{"compound": "hexagonal ZnRb₆S₄", "space_group": "No. 186", "method": "r2SCAN+rVV10", "cell volume per atom [Å3/atom]": 31.7}
{"compound": "PdIn2SnBi", "space_group": "P3m1", "method": "DFT-r2SCAN", "cell volume per atom [Å3/atom]": 26.1}
{"compound": "tetragonal Fe₄Hf₅Sc", "space_group": "No. 123", "method": "DFT-r2SCAN", "cell volume per atom [Å3/atom]": 17.1}
{"compound": "Zr4Co3Ir", "space_group": "Pmmm", "method": "DFT-r2SCAN", "cell volume per atom [Å3/atom]": 16.9}
{"compound": "hexagonal Ru₃MgB₄", "space_group": "No. 176", "method": "r2SCAN+rVV10", "cell volume per atom [Å3/atom]": 10.1}
{"compound": "rhombohedral Nb₃MnCa₄N₈", "space_group": "No. 166", "method": "DFT-r2SCAN", "cell volume per atom [Å3/atom]": 12.1}
{"compound": "monoclinic AuPtAgO₄", "space_group": "No. 10", "method": "DFT-r2SCAN", "cell volume per atom [Å3/atom]": 16.1}
{"compound": "Ti4SiGe3Te4", "space_group": "I-42m", "method": "DFT-PBEsol", "cell volume per atom [Å3/atom]": 18.8}